SrAlB3O6F2 (P21/c) by r2SCAN => distance to the convex hull 1 meV/atom, cohesive energy per atom 6.42 eV/atom, density ρ 3.15 g/cc
W2TaNbC4 (Pmmm) by r2SCAN => formation energy from the elements -0.2 eV/atom